Computed values

Formula	Space group	Functional	N_v at 300 K [cm^-3]	Energy separation to the next valence band of the same spin [eV]	Energy offset to the valence-band maximum of the other spin channel [eV]
Cl6 Cu1 Mn1 Tl2	No. 87	r2SCAN+U	2.5e+19	1.02	0.84
Cl9 Cr2 K3 Na1	No. 164	r2SCAN+U+rVV10	4.9e+19	1.60	2.04